| Compound | Space group | Theory | Result |
|---|---|---|---|
| Zn4Cd6Se2TeS7 | #6 | PBEsol | unit cell volume 478.9 Å³; number of formula units Z 1 |
| Rb2H2Te | #15 | r²SCAN | unit cell volume 623.7 Å³; number of atoms in the cell 20; volume per atom 31.18 Å³ |
| SnGe11 | #21 | PBEsol | unit-cell volume (24 atoms) 572.8 Å³ |
| Cs2In2Br3F3 | R3m | PET-MAD-S 1.6 (machine-learned potential) | unit cell volume (hexagonal axes) 861.1 Å³; number of atoms in the cell 30; volume per atom 28.70 Å³ |
| Sr2Ca2Mg2P2BiSb | #8 | r²SCAN | conventional cell volume 580.4 Å³; number of formula units Z 2 |
| Mg2Y | I4/mmm | PBEsol | unit cell volume (6 atoms) 151.8 Å³ |
| HgCs | #166 | r²SCAN | unit cell volume (hexagonal axes, Z = 6) 710.3 Å³ |
| AgAlP2S6 | C2 | r²SCAN+rVV10 | conventional cell volume 406.2 Å³; number of formula units Z 2; volume per atom 20.31 Å³ |